DFT results

| Compound | Symmetry | Method | Largest Pockels coefficient [pm/V] | Largest n3r [pm/V] | Largest n3r over the permittivity along the field [pm/V] |
|---|---|---|---|---|---|
| low-temperature argyrodite Li₆AsS₅I | - | r²SCAN | 1.87 | 14.7 | 2.00 |
| NdP₃O₉·3H₂O | P6̄, No. 174 | r²SCAN | 0.87 | 3.37 | 0.52 |